DFT results

formula; symmetry; functional; remark; result
SrLa2HfO6; R-3; PBEsol; -; cell volume (hexagonal axes, 30 atoms) 467.5 Å³
CaMg6Zn6; P6/mmm; PET-OMAD-S (machine-learned potential); -; "cell volume 239.5 Å³; number of formula units Z 1"
TiRh2NiB; P4/mmm; LDA; -; "cell volume 60.64 Å³; number of atoms in the cell 5"
LiReO3; R3c; r2SCAN+rVV10; -; cell volume (hexagonal axes, 30 atoms) 296.7 Å³
Na2MgGeBr6; R3; r2SCAN+rVV10; -; cell volume (hexagonal axes, Z = 3) 828.0 Å³
ordered NaCd0.5Zn1.5Al0.5Ga0.5S4; P1; PBEsol; -; "cell volume 347.3 Å³; number of atoms in the cell 16"
tin diselenide; I-42d; PBEsol; doubtful: it relaxed to a cell whose proportions differ from the given one's by over 8%; cell volume (Z = 4) 358.4 Å³
VMoNi10; P-1; r2SCAN; -; cell volume (12 atoms) 131.4 Å³
CeAlSi2; P-3m1; r2SCAN; -; "cell volume 166.8 Å³; number of atoms in the cell 8"
Zr2As2O; C2/m; AM05; -; "cell volume 384.1 Å³; number of atoms in the cell 20"
sodium peroxide; P42/mnm; PET-MAD-S 1.6+D3(BJ) (machine-learned potential); doubtful: it relaxed to a cell whose proportions differ from the given one's by over 8%; "cell volume 110.9 Å³; number of atoms in the cell 8"
InAl; Pmmn; PBEsol; -; "cell volume 88.86 Å³; number of formula units Z 2"
sodium bismuth sulfide; R-3m; PBEsol; -; "cell volume (hexagonal axes) 358.4 Å³; number of atoms in the cell 12"
rocksalt magnesium selenide; -; MACE-MPA-0 (machine-learned potential); -; cell volume (Z = 4) 166.4 Å³
In4SiS3; Pmmm; PET-OMAD-S (machine-learned potential); -; "cell volume 171.3 Å³; number of formula units Z 1"
K2Na4Sr12O15; P-3m1; r2SCAN+rVV10; -; "cell volume (Z = 1) 555.1 Å³; volume per atom 16.82 Å³"
Nb2O2IBr3; P1; r2SCAN+rVV10; -; "cell volume 191.1 Å³; number of atoms in the cell 8"
PbScAlSnO6; R3; LDA; -; "cell volume (hexagonal axes, Z = 3) 346.9 Å³; volume per atom 11.56 Å³"
Pa3AsN4; R-3m; r2SCAN; -; cell volume (hexagonal axes, Z = 6) 783.8 Å³
Ba2SrIn3Si3H3; R3; r2SCAN; -; "cell volume (hexagonal axes, 36 atoms) 819.7 Å³; volume per atom 22.77 Å³"
K2PbBr6; P4/mnc; PBE; -; "cell volume 653.4 Å³; number of formula units Z 2"
olivine iron germanium sulfide; -; r2SCAN; -; cell volume (28 atoms) 523.9 Å³
InGa2Al4P7; Imm2; PBEsol; -; "cell volume 588.3 Å³; number of atoms in the cell 28; volume per atom 21.01 Å³"
lead telluride; P63/mmc; LDA; -; "cell volume (Z = 2) 133.9 Å³; volume per atom 33.48 Å³"